Formula  Symmetry  Theory  Average atomic basin volume of rubidium from Bader analysis [Å3]  Average atomic basin volume of chromium from Bader analysis [Å3]  Average atomic basin volume of sulfur from Bader analysis [Å3]
RbCr3S3  P63/m  r²SCAN  28.1  12.6  29.4